[r²SCAN] monoclinic zirconium oxide, niobium-nitrogen pair (Nb_Zr–N_O) (remark: N_O–Nb_Zr(+5) may not be converged): pair binding energy (positive = bound) for N_O (q = +4) + Nb_Zr (q = +1) -> (N_O-Nb_Zr) (q = +5) = -0.53 eV
[HSE06] zinc-blende cadmium(II) sulfide (F-43m), interstitial sulfur (S_i) (remark: further charges may be stable): photoluminescence linewidth at 300 K for recombination of a conduction-band electron with the defect in charge state +1 = 0.42 eV